Simulation summary

compound	symmetry	case	functional	remark	result
Ga8P3Sb5	P3m1	-	PBEsol+D3(BJ)	doubtful: it includes the strain energy of another functional's geometry	heat of formation -0.1 eV per atom
Sr2PdAuN	P4/mmm	-	r2SCAN	-	interband ε2 averaged over 800–2500 nm 11
In2AlP3	I-4m2	indium-site strontium (Sr_In)	r2SCAN, against HSE06's band edges	-	acceptor level above the VBM 0.49 eV; min(ET − EV, EC − ET) for the deepest defect level 0.49 eV
EuCrO4(OH)	P2_1/c	-	r2SCAN	-	elastic stiffness C46 -3.4 GPa